[r2SCAN] cubic CdO2 (No. 205), for T = 300 K: frequency at which the normalised accumulated lattice thermal conductivity reaches 50% = 51 cm^-1, frequency at which the normalised accumulated lattice thermal conductivity reaches 90% = 150 cm^-1
[r2SCAN] ilmenite NbLiO3, for T = 300 K: frequency at which the normalised accumulated lattice thermal conductivity reaches 50% = 80 cm^-1, frequency at which the normalised accumulated lattice thermal conductivity reaches 90% = 314 cm^-1
[r2SCAN] BiScIn2O6 (R3), at 300 K: frequency at which the normalised accumulated lattice thermal conductivity reaches 50% = 41 cm^-1, frequency at which the normalised accumulated lattice thermal conductivity reaches 90% = 144 cm^-1
[r2SCAN] Gd2GeO5 (P21/c), at 300 K: frequency at which the normalised accumulated lattice thermal conductivity reaches 50% = 53 cm^-1, frequency at which the normalised accumulated lattice thermal conductivity reaches 90% = 185 cm^-1